Computed values

- La2Pt4ZnGa3 (P-4m2): r²SCAN enthalpy of formation -1.03 eV per atom
- Pb2Sc2O5 (P4/mmm, No. 123): HSE06 enthalpy of formation -2.33 eV per atom
- La2VO5 (P21/c, No. 14): r2SCAN+U enthalpy of formation -3.40 eV per atom
- NaSc(SeO3)2 (Pnma): r2SCANh enthalpy of formation -1.87 eV per atom
- Be3Mg3S5Te (P3m1, No. 156): HSE06 enthalpy of formation -1.14 eV per atom
- sulvanite (Cu3VS4): LAK enthalpy of formation -0.75 eV per atom
- CaSn(PO4)2 (P-3): r²SCAN enthalpy of formation -2.49 eV per atom
- NbWCu2Rh2 (Imm2, No. 44): r2SCAN+SOC enthalpy of formation 0.05 eV per atom
- Be3Sb2P4 (P-1, No. 2): r2SCAN+rVV10 enthalpy of formation -0.22 eV per atom
- Cr2HfZrTa2C6 (Pmn21, No. 31), 2:2 superlattice: PBEsol (remark: not the ground state) enthalpy of formation -0.43 eV per atom
- Rb2PaSnTe4 (P2/m, No. 10): r2SCAN+rVV10 enthalpy of formation -1.00 eV per atom
- BaRh3Sn2 (P6/mmm, No. 191): rev-vdW-DF2 (remark: doubtful: it includes the strain energy of another functional's geometry) enthalpy of formation -0.22 eV per atom
- Zn3CdHg2Se4Te2 (Cm, No. 8): r2SCAN+rVV10 enthalpy of formation -0.49 eV per atom
- AuCu4Sn (F-43m, No. 216): PET-MAD-S 1.6 (machine-learned potential) enthalpy of formation 0.04 eV per atom
- Cd4ZnTe5 (R3m): PBEsol enthalpy of formation -0.37 eV per atom
- CaLaIr (Pnma, No. 62): r²SCAN enthalpy of formation -0.55 eV per atom
- Fe2HBr6 (P-1, No. 2): r2SCAN+U+rVV10 enthalpy of formation -0.54 eV per atom
- filled skutterudite CeOs4Sb12: r²SCAN enthalpy of formation -0.23 eV per atom
- NaZn2AlS4 (I-42m): vdW-DF3-opt2 enthalpy of formation -1.07 eV per atom
- LiErIn2Cl6 (P21/c): r2SCAN+rVV10 enthalpy of formation -1.91 eV per atom
- NaLiMg2Zn4Ga2O10 (P21, No. 4): r²SCAN enthalpy of formation -2.07 eV per atom
- KLiHgSe2 (C2/m, No. 12): r2SCAN+rVV10 enthalpy of formation -0.97 eV per atom
- InSn2Sb (I-42d, No. 122): r2SCAN+rVV10 enthalpy of formation 0.01 eV per atom